First-principles data

Within r²SCAN+U, URa2O4 in Pbam is found to have a U spin moment magnitude (with SOC) of 1.52 μB.
Within r²SCAN+U, Yb2CoOsO6 in P-1 is found to have an Yb spin moment magnitude (with SOC) of 0.45 μB, a Co spin moment magnitude (with SOC) of 2.56 μB and an Os spin moment magnitude (with SOC) of 1.22 μB.
Within DFT-r2SCAN, K2Tl3PuO6 in C2/m is found to have a Pu spin moment magnitude (with SOC) of 1.04 μB.
BiPd9Mn2 in P4/mmm was studied in DFT-r2SCAN, where its Mn spin moment magnitude (with SOC) equals 4.19 μB and its net spin magnetic moment including spin–orbit interaction equals 9.87 μB per formula unit.
Fe4Pd5Pt4 in I4/m was studied in DFT-r2SCAN, where its Fe spin moment magnitude (with SOC) equals 3.46 μB, its Pd spin moment magnitude (with SOC) equals 0.33 μB, its Pt spin moment magnitude (with SOC) equals 0.38 μB and its net spin magnetic moment including spin–orbit interaction equals 16.52 μB per formula unit.
Within r²SCAN+rVV10, RuHgKBr6 in P312 is found to have a Ru spin moment magnitude (with SOC) of 0.73 μB.
VPbF6 in P-1 was studied in r²SCAN+U, where its V spin moment magnitude (with SOC) equals 0.78 μB and its net spin magnetic moment including spin–orbit interaction equals 1.00 μB per formula unit.
Pt6Ni5Fe in Immm was studied in DFT-r2SCAN, where its Fe spin moment magnitude (with SOC) equals 3.39 μB, its Ni spin moment magnitude (with SOC) equals 0.96 μB, its Pt spin moment magnitude (with SOC) equals 0.38 μB and its net spin magnetic moment including spin–orbit interaction equals 9.99 μB per formula unit.
Ta6VPt in Pm-3 was studied in DFT-r2SCAN, where its V spin moment magnitude (with SOC) equals 0.95 μB.
TiPu3Tl4S8 in R-3m was studied in r²SCAN+rVV10, where its Pu spin moment magnitude (with SOC) equals 4.50 μB, its Ti spin moment magnitude (with SOC) equals 0.84 μB and its net spin magnetic moment including spin–orbit interaction equals 15.52 μB per formula unit.
Within DFT-r2SCAN, HfEuP2 in R-3m is found to have a Eu spin moment magnitude (with SOC) of 6.59 μB.
Within DFT-r2SCAN, YbMn4Al8 in I4/mmm is found to have a Mn spin moment magnitude (with SOC) of 2.78 μB.
Within DFT-r2SCAN, IrFeZrSc in F-43m is found to have a Fe spin moment magnitude (with SOC) of 1.59 μB.
PtFe4V in F-43m was studied in DFT-r2SCAN, where its V spin moment magnitude (with SOC) equals 2.27 μB, its Fe spin moment magnitude (with SOC) equals 2.70 μB, its Pt spin moment magnitude (with SOC) equals 0.29 μB and its net spin magnetic moment including spin–orbit interaction equals 8.14 μB per formula unit.
Within DFT-r2SCAN, Ir5FeTi4 in P4/mmm is found to have a Fe spin moment magnitude (with SOC) of 3.11 μB and a net spin magnetic moment including spin–orbit interaction of 4.08 μB per formula unit.
Within r²SCAN+rVV10, anti-Th3P4-type Bi3La4 is found to have a La spin moment magnitude (with SOC) of 0.27 μB and a net spin magnetic moment including spin–orbit interaction of 2.49 μB per formula unit.
Within DFT-r2SCAN, Pa2CHTe2 in Ibam is found to have a Pa spin moment magnitude (with SOC) of 0.28 μB and a net spin magnetic moment including spin–orbit interaction of 0.84 μB per formula unit.
IrMn3 in P63/mmc was studied in DFT-r2SCAN, where its Mn spin moment magnitude (with SOC) equals 3.73 μB, its Ir spin moment magnitude (with SOC) equals 0.15 μB and its net spin magnetic moment including spin–orbit interaction equals 3.98 μB per formula unit.
CoPt14Zn in Amm2 was studied in DFT-r2SCAN, where its Co spin moment magnitude (with SOC) equals 2.29 μB.
HfMnO3 in R-3 was studied in r²SCAN+U, where its Mn spin moment magnitude (with SOC) equals 4.23 μB.
Within r²SCAN+rVV10, YbNaCl4 in P2/c is found to have an Yb spin moment magnitude (with SOC) of 0.80 μB.
Within r²SCAN+rVV10, PaCdTlBr6 in P-31c is found to have a Cd spin moment magnitude (with SOC) of 0.31 μB, a Pa spin moment magnitude (with SOC) of 1.07 μB and a net spin magnetic moment including spin–orbit interaction of 1.93 μB per formula unit.
Within r²SCAN+U, CaFePuO6 in P-31c is found to have a Fe spin moment magnitude (with SOC) of 3.96 μB, a Pu spin moment magnitude (with SOC) of 1.10 μB and a net spin magnetic moment including spin–orbit interaction of 5.95 μB per formula unit.
Within r²SCAN+U, PuNaCs2Cl6 in I4/m is found to have a Pu spin moment magnitude (with SOC) of 4.55 μB and a net spin magnetic moment including spin–orbit interaction of 4.86 μB per formula unit.